crystal, symmetry, theory, result
orthorhombic La8PdIn2, "Immm, #71", DFT (r2SCAN), ⟨q_Bader⟩(La) 0.69 e; ⟨q_Bader⟩(Pd) -2.03 e; ⟨q_Bader⟩(In) -1.75 e
hexagonal YRh3Sn2, "P6mm, #183", DFT (r2SCAN), ⟨q_Bader⟩(Y) 1.76 e; ⟨q_Bader⟩(Rh) -0.87 e; ⟨q_Bader⟩(Sn) 0.42 e
hexagonal Mg5Ga6, "P63/mcm, #193", DFT (r2SCAN), ⟨q_Bader⟩(Mg) 1.49 e; ⟨q_Bader⟩(Ga) -1.24 e
monoclinic Rb5GaI6, "C2/m, #12", r2SCAN+rVV10, ⟨q_Bader⟩(Rb) 0.82 e; ⟨q_Bader⟩(Ga) 0.60 e; ⟨q_Bader⟩(I) -0.78 e
monoclinic ThIBr3, "C2/m, #12", r2SCAN+rVV10, ⟨q_Bader⟩(Th) 2.40 e; ⟨q_Bader⟩(I) -0.56 e; ⟨q_Bader⟩(Br) -0.61 e
CaAu2In2, P21/m, DFT (r2SCAN), ⟨q_Bader⟩(Ca) 1.44 e; ⟨q_Bader⟩(Au) -1.08 e; ⟨q_Bader⟩(In) 0.36 e
monoclinic MnPd3Au, "C2/c, #15", DFT (r2SCAN), ⟨q_Bader⟩(Mn) 1.01 e; ⟨q_Bader⟩(Pd) -0.21 e; ⟨q_Bader⟩(Au) -0.38 e
monoclinic C16H18FN, "C2, #5", r2SCAN+rVV10, ⟨q_Bader⟩(C) 0.09 e; ⟨q_Bader⟩(H) 0.03 e; ⟨q_Bader⟩(N) -1.29 e; ⟨q_Bader⟩(F) -0.70 e
monoclinic La6Ge2BiSe3, "C2/m, #12", r2SCAN+rVV10, ⟨q_Bader⟩(La) 1.59 e; ⟨q_Bader⟩(Ge) -1.88 e; ⟨q_Bader⟩(Bi) -1.54 e; ⟨q_Bader⟩(Se) -1.41 e
rhombohedral KLi2BiCl6, "R-3, #148", r2SCAN+rVV10, ⟨q_Bader⟩(K) 0.88 e; ⟨q_Bader⟩(Li) 0.91 e; ⟨q_Bader⟩(Bi) 1.76 e; ⟨q_Bader⟩(Cl) -0.74 e
tetragonal Ba2RhSbN, "P4/mmm, #123", r2SCAN+rVV10, ⟨q_Bader⟩(Ba) 1.30 e; ⟨q_Bader⟩(Rh) -0.09 e; ⟨q_Bader⟩(Sb) -1.28 e; ⟨q_Bader⟩(N) -1.22 e
hexagonal SrInSi, "P63/mmc, #194", DFT (r2SCAN), ⟨q_Bader⟩(Sr) 1.36 e; ⟨q_Bader⟩(In) -0.32 e; ⟨q_Bader⟩(Si) -1.05 e
tetragonal Rh2UO6, "P42/mnm, #136", DFT (r2SCAN), ⟨q_Bader⟩(Rh) 1.48 e; ⟨q_Bader⟩(U) 2.97 e; ⟨q_Bader⟩(O) -0.99 e
monoclinic RbAgZrTe3, "P21/m, #11", r2SCAN+rVV10, ⟨q_Bader⟩(Rb) 0.79 e; ⟨q_Bader⟩(Ag) 0.04 e; ⟨q_Bader⟩(Zr) 1.82 e; ⟨q_Bader⟩(Te) -0.88 e
monoclinic Rh2Al8Ge, "C2/m, #12", DFT (r2SCAN), ⟨q_Bader⟩(Ge) -1.81 e
hexagonal Mg3Pd2Ag3, "P-62m, #189", DFT (r2SCAN), ⟨q_Bader⟩(Mg) 1.57 e; ⟨q_Bader⟩(Pd) -1.55 e; ⟨q_Bader⟩(Ag) -0.54 e
orthorhombic Y2PdSe, "Cmcm, #63", DFT (r2SCAN), ⟨q_Bader⟩(Y) 1.70 e; ⟨q_Bader⟩(Pd) -1.80 e; ⟨q_Bader⟩(Se) -1.60 e
tetragonal K2NaCrO4, "I-4, #82", r2SCAN+U, ⟨q_Bader⟩(K) 0.85 e; ⟨q_Bader⟩(Na) 0.88 e; ⟨q_Bader⟩(Cr) 2.07 e; ⟨q_Bader⟩(O) -1.16 e
monoclinic YBO3, -, DFT (r2SCAN), ⟨q_Bader⟩(Y) 2.30 e; ⟨q_Bader⟩(B) 2.43 e; ⟨q_Bader⟩(O) -1.58 e
tetragonal Y2PdZn3Ga4, "P-4m2, #115", DFT (r2SCAN), ⟨q_Bader⟩(Y) 1.69 e; ⟨q_Bader⟩(Pd) -0.94 e; ⟨q_Bader⟩(Zn) -0.36 e; ⟨q_Bader⟩(Ga) -0.34 e
Mg5Au2In4, Pbam, DFT (r2SCAN), ⟨q_Bader⟩(Mg) 1.54 e; ⟨q_Bader⟩(Au) -2.01 e; ⟨q_Bader⟩(In) -0.92 e
monoclinic CaY2PdO6, "P21/c, #14", DFT (r2SCAN), ⟨q_Bader⟩(Ca) 1.53 e; ⟨q_Bader⟩(Y) 2.23 e; ⟨q_Bader⟩(Pd) 1.49 e; ⟨q_Bader⟩(O) -1.25 e
tetragonal TaNi7As2, "I4/mmm, #139", DFT (r2SCAN), ⟨q_Bader⟩(Ta) 1.36 e; ⟨q_Bader⟩(Ni) -0.11 e; ⟨q_Bader⟩(As) -0.30 e
tetragonal Rh5AuIn4, "P4/mmm, #123", DFT (r2SCAN), ⟨q_Bader⟩(Rh) -0.52 e; ⟨q_Bader⟩(Au) -0.26 e; ⟨q_Bader⟩(In) 0.71 e